[r2SCAN] Y2Ni12P7 (space group No. 147): electric field gradient V_zz at Y = -1.47 ×10²¹ V/m², quadrupole asymmetry parameter for yttrium = 0.00
[r2SCAN] CsMgZnF6 (space group No. 74): Curie point temperature = 138 K, magnetic ordering temperature in the mean-field approximation = 207 K, paramagnetic Curie temperature θ_p = 207 K, magnon bandwidth = 210 meV
[r2SCAN] Hf2ON2 (space group No. 1): hole effective mass at 4° from the normal to the ab plane = 1.1 m₀, hole effective mass at 6° from the b axis = 1.4 m₀, hole eff. mass (5° from a) = 5.7 m₀
[PBEsol] half-Heusler HoPdBi: DOS near E_F (about ±0.2 eV) = 2.625 states/eV per atom, mean magnitude of the group velocity on the Fermi surface = 0.758 10⁵ m/s, DOS spin polarization near E_F = -88.72 %, maximum spin magnetic moment on a single atom = 3.626 Bohr magnetons
[r2SCAN] Rh2PdGe2 (space group No. 127): imaginary dielectric function ε_2 (interband only) at 3 eV = 9.3, imaginary dielectric function ε_2 (interband only) at 5 eV = 9.9
[r²SCAN+rVV10] copper metasilicate (space group No. 51), Se_{Cu} defect, site fraction 1/8 (remark: not the ground state): M_tot per cell = 7 Bohr magnetons, maximum spin magnetic moment on a single atom = 0.735 Bohr magnetons
[r²SCAN+rVV10] C10H10Cl2O3 (space group No. 4): distance between the nearest hydrogen and oxygen atoms = 0.97 Å, distance between the nearest carbon and hydrogen atoms = 1.08 Å, distance between the nearest carbon and oxygen atoms = 1.21 Å, nearest-neighbour C–C distance = 1.38 Å, distance between the nearest carbon and chlorine atoms = 1.74 Å
[r2SCAN] SrPt2B2C (space group No. 139): resistivity × MFP, worst axis = 29.7 ×10⁻¹⁶ Ω m²
[WC] ScGaAlN3 (space group No. 44): m_e* = 0.48 m₀
[r²SCAN+rVV10] In4Bi3 (space group No. 11): density = 8.91 g/cc, atomisation energy per atom = 2.61 eV per atom, DOS at the Fermi level = 0.39 per eV per atom
[r²SCAN+rVV10] Rb2CrF5 (space group No. 62): magnetic moment = 0.00 μB/atom
[HSE06] NaNdSe2 (space group No. 166), positive charge carriers (holes): maximum S²σ/τ at room temperature = 15 ×10¹⁰ W/(m K² s), maximum S²σ/τ at 600 K = 39 ×10¹⁰ W/(m K² s), maximum S²σ/τ at 900 K = 63 ×10¹⁰ W/(m K² s)